Computed values

crystal	space group	system	theory	mean sizes of spin moments in atomic spheres (Mo) [μB]	mean sizes of spin moments in atomic spheres (Ru) [μB]
SrRu0.25Mo0.75O3	P4/mmm	random alloy	r2SCAN+U	1.01	0.96